Task: estimate the r2SCAN+rVV10 result for LiTcO4·3H2O [P6_3mc].
Answer: square root of the per-axis mean-square displacement (MSD) of Li at 0 K 0.092 angstrom, square root of the per-axis mean-square displacement (MSD) of Tc at 0 K 0.041 angstrom, square root of the per-axis mean-square displacement (MSD) of O at 0 K 0.073 angstrom and square root of the per-axis mean-square displacement (MSD) of H at 0 K 0.149 angstrom

Task: estimate the r²SCAN result for moskvinite KNa2YSi6O15.
Answer: square root of the per-axis mean-square displacement (MSD) of K at 0 K 0.071 angstrom, square root of the per-axis mean-square displacement (MSD) of Na at 0 K 0.066 angstrom, square root of the per-axis mean-square displacement (MSD) of Y at 0 K 0.035 angstrom, square root of the per-axis mean-square displacement (MSD) of Si at 0 K 0.043 angstrom and square root of the per-axis mean-square displacement (MSD) of O at 0 K 0.060 angstrom

Task: estimate the r²SCAN result for full-Heusler Fe2NbAl [Fm-3m].
Answer: square root of the per-axis mean-square displacement (MSD) of Fe at 0 K 0.036 angstrom, square root of the per-axis mean-square displacement (MSD) of Nb at 0 K 0.030 angstrom and square root of the per-axis mean-square displacement (MSD) of Al at 0 K 0.045 angstrom

Q: What does r²SCAN give for SrNiSi3 [I4mm]?
A: The square root of the per-axis mean-square displacement (MSD) of Sr at 0 K is 0.039 angstrom, the square root of the per-axis mean-square displacement (MSD) of Ni at 0 K is 0.040 angstrom and the square root of the per-axis mean-square displacement (MSD) of Si at 0 K is 0.052 angstrom.

Task: estimate the r²SCAN result for Ba3(VO)2(PO4)4 [P-1].
Answer: square root of the per-axis mean-square displacement (MSD) of Ba at 0 K 0.041 angstrom, square root of the per-axis mean-square displacement (MSD) of V at 0 K 0.040 angstrom, square root of the per-axis mean-square displacement (MSD) of P at 0 K 0.042 angstrom and square root of the per-axis mean-square displacement (MSD) of O at 0 K 0.062 angstrom

Task: estimate the r²SCAN result for Co3C [Pnma].
Answer: square root of the per-axis mean-square displacement (MSD) of Co at 0 K 0.039 angstrom and square root of the per-axis mean-square displacement (MSD) of C at 0 K 0.060 angstrom

Q: What does r²SCAN give for Lu3(SeO3)4F [P6_3]?
A: The square root of the per-axis mean-square displacement (MSD) of Lu at 0 K is 0.033 angstrom, the square root of the per-axis mean-square displacement (MSD) of Se at 0 K is 0.038 angstrom, the square root of the per-axis mean-square displacement (MSD) of O at 0 K is 0.062 angstrom and the square root of the per-axis mean-square displacement (MSD) of F at 0 K is 0.059 angstrom.

Task: estimate the r2SCAN+U result for ZnNi4O8 [R-3m].
Answer: square root of the per-axis mean-square displacement (MSD) of Zn at 0 K 0.044 angstrom, square root of the per-axis mean-square displacement (MSD) of Ni at 0 K 0.034 angstrom and square root of the per-axis mean-square displacement (MSD) of O at 0 K 0.050 angstrom

Task: estimate the r²SCAN result for Ba2H3Br [P-3m1].
Answer: square root of the per-axis mean-square displacement (MSD) of Ba at 0 K 0.041 angstrom, square root of the per-axis mean-square displacement (MSD) of H at 0 K 0.157 angstrom and square root of the per-axis mean-square displacement (MSD) of Br at 0 K 0.053 angstrom

Q: What does r2SCAN+rVV10 give for Na2Pt(OH)6 [P-3]?
A: The square root of the per-axis mean-square displacement (MSD) of Na at 0 K is 0.064 angstrom, the square root of the per-axis mean-square displacement (MSD) of Pt at 0 K is 0.031 angstrom, the square root of the per-axis mean-square displacement (MSD) of O at 0 K is 0.061 angstrom and the square root of the per-axis mean-square displacement (MSD) of H at 0 K is 0.131 angstrom.

Task: estimate the r²SCAN result for Nb3Al2N [P4_132].
Answer: square root of the per-axis mean-square displacement (MSD) of Nb at 0 K 0.032 angstrom, square root of the per-axis mean-square displacement (MSD) of Al at 0 K 0.047 angstrom and square root of the per-axis mean-square displacement (MSD) of N at 0 K 0.051 angstrom

Task: estimate the r²SCAN result for NaAlGe [P4/nmm].
Answer: square root of the per-axis mean-square displacement (MSD) of Na at 0 K 0.074 angstrom, square root of the per-axis mean-square displacement (MSD) of Al at 0 K 0.054 angstrom and square root of the per-axis mean-square displacement (MSD) of Ge at 0 K 0.044 angstrom